TiNbZn [C2/m]
functional: r2SCAN
quadrupole coupling size (Nb): 21.6 MHz
highest NQR line (Nb): 3.42 MHz
field gradient Vzz (Zn): -5.56 ×10²¹ V/m²
field gradient's asymmetry (Zn): 0.02
quadrupole coupling size (Zn): 16.4 MHz
highest NQR line (Zn): 4.92 MHz

hexagonal SrInAsO [P6$_3$mc, No. 186]
functional: r2SCAN
quadrupole coupling size (In): 49.1 MHz
highest NQR line (In): 8.18 MHz
field gradient Vzz (As): -6.68 ×10²¹ V/m²
field gradient's asymmetry (As): 0.00
quadrupole coupling size (As): 50.2 MHz
highest NQR line (As): 25.1 MHz

monoclinic HfAu$_6$Al [C2/m, No. 12]
functional: r2SCAN
quadrupole coupling size (Al): 4.71 MHz
highest NQR line (Al): 1.27 MHz

tetragonal Ca$_2$Ir$_5$InSi$_2$ [P4/mbm, No. 127]
functional: r2SCAN
quadrupole coupling size (In): 122 MHz
highest NQR line (In): 20.3 MHz
field gradient Vzz (Si): -1.73 ×10²¹ V/m²

monoclinic K$_3$ScCr$_2$Se$_6$ [C2/m, No. 12]
functional: r2SCAN
quadrupole coupling size (Cr): 0.443 MHz
highest NQR line (Cr): 0.224 MHz

hydrohalite (NaCl·2H$_2$O)
functional: r²SCAN+rVV10
quadrupole coupling size (Cl): 3.18 MHz
highest NQR line (Cl): 1.64 MHz

tetragonal KLiFeBr$_4$ [I-4, No. 82]
functional: r²SCAN+U+rVV10
quadrupole coupling size (Br): 112 MHz
highest NQR line (Br): 56.2 MHz

2H-MoS2 [P63/mmc]
functional: r²SCAN+rVV10
quadrupole coupling size (S): 9.22 MHz
highest NQR line (S): 4.61 MHz

ScZrIn3 [P21/c]
functional: r2SCAN
quadrupole coupling size (Zr): 18.3 MHz
highest NQR line (Zr): 5.43 MHz

monoclinic NaCrZr$_2$F$_{11}$ [C2/m, No. 12]
functional: r²SCAN+U
quadrupole coupling size (Cr): 41.9 MHz
highest NQR line (Cr): 20.9 MHz
field gradient Vzz (Zr): 7.29 ×10²¹ V/m²
field gradient's asymmetry (Zr): 0.07
quadrupole coupling size (Zr): 31.0 MHz
highest NQR line (Zr): 9.30 MHz

monoclinic CuNiTe$_4$ [C2/m, No. 12]
functional: r2SCAN
quadrupole coupling size (Ni): 2.02 MHz
highest NQR line (Ni): 1.01 MHz

Mg2InSn2 [P4/mbm]
functional: r2SCAN
quadrupole coupling size (In): 203 MHz
highest NQR line (In): 33.8 MHz
field gradient Vzz (Sn): 11.3 ×10²¹ V/m²
field gradient's asymmetry (Sn): 0.81

tetragonal Rb$_2$TcClF$_5$ [I4mm, No. 107]
functional: r2SCAN
quadrupole coupling size (Tc): 7.29 MHz
highest NQR line (Tc): 1.22 MHz
field gradient Vzz (Cl): 12.3 ×10²¹ V/m²
field gradient's asymmetry (Cl): 0.00
quadrupole coupling size (Cl): 24.3 MHz
highest NQR line (Cl): 12.2 MHz

VGe2 [I4/mcm]
functional: r2SCAN
quadrupole coupling size (Ge): 72.1 MHz
highest NQR line (Ge): 12.0 MHz

rhombohedral LaMg$_3$P$_3$ [R-3, No. 148]
functional: r2SCAN
quadrupole coupling size (Mg): 3.64 MHz
highest NQR line (Mg): 1.05 MHz
field gradient Vzz (P): -1.40 ×10²¹ V/m²
field gradient's asymmetry (P): 0.99

Pt2TiAl [Pmmn]
functional: r2SCAN
quadrupole coupling size (Al): 2.43 MHz
highest NQR line (Al): 0.699 MHz